DFT results

Fe<sub>5</sub>Ni<sub>2</sub> (space group I4/mmm, tetragonal) was studied in DFT-r2SCAN, where its cell volume equals 162.1 Å³ and its number of formula units Z equals 2.
Within DFT-r2SCAN, Zr<sub>2</sub>Se (space group P6<sub>3</sub>/mmc, hexagonal) is found to have a cell volume of 131.6 Å³ and a number of atoms in the cell of 6.
Within BEEF-vdW, Hg<sub>5</sub>Se<sub>3</sub>Te<sub>2</sub> (space group Imm2, orthorhombic) is found to have a cell volume of 687.4 Å³ and a number of atoms in the cell of 20.
Within SevenNet-0+D3(BJ) (machine-learned potential), HfZrTi2Se8 (space group Cmm2) is found to have a cell volume (24 atoms) of 578.7 Å³.
C15 LaIr<sub>2</sub> was studied in HSE06+D3, where its cell volume (24 atoms) equals 432.2 Å³.
Within r²SCAN+U+rVV10, RbCuVCl6 (space group C2) is found to have a cell volume of 489.2 Å³ and a number of formula units Z of 2.
ZrPS (space group P4/nmm) was studied in DFT-r2SCAN, where its cell volume equals 102.2 Å³ and its number of atoms in the cell equals 6.
MgAu<sub>2</sub>SnTe<sub>4</sub> (space group I-4, tetragonal) was studied in DFT-r2SCAN, where its cell volume equals 525.3 Å³ and its number of formula units Z equals 2.
Within DFT-PBE, Mn<sub>3</sub>NiO (space group P4/mmm, tetragonal) (remark: doubtful) is found to have a cell volume of 61.63 Å³, a number of formula units Z of 1 and a volume per atom of 12.33 Å³.
Within DFT-r2SCAN, Ba<sub>12</sub>SrAu<sub>6</sub> (space group Im-3, cubic) is found to have a cell volume of 1780 Å³, a number of atoms in the cell of 38 and a volume per atom of 46.85 Å³.
Within DFT (LDA), SnGeSiN<sub>4</sub> (space group P2<sub>1</sub>/m, monoclinic) is found to have a cell volume of 179.1 Å³ and a number of atoms in the cell of 14.
Within DFT-r2SCAN, La<sub>3</sub>Mg<sub>7</sub>In<sub>2</sub> (space group R-3m, rhombohedral) is found to have a cell volume (hexagonal axes) of 978.1 Å³ and a number of formula units Z of 3.